Calculated properties

Rb4KTlCd2Ga2Se8 (P2_1) by HSE06 hybrid DFT => volume of the conventional unit cell (36 atoms) 1247 Å³
Rb2Ca2SbBi (P4mm) by SevenNet-0 (machine-learned potential) (remark: doubtful: it relaxed to a cell whose proportions differ from the given one's by over 8%) => volume of the conventional unit cell (Z = 1) 260.4 Å³
NbMoV2S8 (Pmmm) by SevenNet-l3i5 (machine-learned potential) => volume of the conventional unit cell (Z = 1) 225.3 Å³, volume per atom 18.77 Å³
CuNiVO4 (Imma) by r²SCAN+U => volume of the conventional unit cell (28 atoms) 287.3 Å³, volume per atom 10.26 Å³
HgZn4Se3Te2 (R3m) by Stillinger-Weber (force field) => volume of the conventional unit cell (hexagonal axes) 772.9 Å³, number of formula units Z 3
Ge3AsO4F3 (R3) by r2SCAN meta-GGA => volume of the conventional unit cell (hexagonal axes, 33 atoms) 557.9 Å³
Ti7Cr (Cmmm) by DFT (PBEsol) => volume of the conventional unit cell 254.0 Å³, number of atoms in the cell 16, volume per atom 15.88 Å³
Ca2LaIr (Pnma) by PET-MAD-S 1.6 (machine-learned potential) => volume of the conventional unit cell (16 atoms) 479.6 Å³, volume per atom 29.97 Å³
delta-TaNO by r²SCAN+rVV10 => volume of the conventional unit cell (12 atoms) 155.9 Å³
Gd3Sc3IrPd2 (P-62m) by r2SCAN meta-GGA => volume of the conventional unit cell (9 atoms) 206.1 Å³, volume per atom 22.90 Å³
AlGa2N3 (Imm2) by DFT (PBEsol) => volume of the conventional unit cell 132.8 Å³, number of atoms in the cell 12
Ca2Pb3O8 (C2/m) by SevenNet-0 (machine-learned potential) => volume of the conventional unit cell 413.5 Å³, number of formula units Z 2